formula, symmetry, method, result
monoclinic Al3 Co1 Ni1 Pt1, No. 12, PBE, volume of the conventional unit cell 310.1 Å³; number of atoms in the cell 24
trigonal C1 Mo2, No. 162, PBEsol, unit cell volume (9 atoms) 110.1 Å³; volume per atom 12.23 Å³
ZrO(CO3), Amm2, r2SCAN+rVV10, unit cell volume (12 atoms) 116.8 Å³
rhombohedral Ca1 In2 O6 Ti1, No. 146, r2SCAN, "volume of the unit cell (hexagonal axes, Z = 3) 373.5 Å³"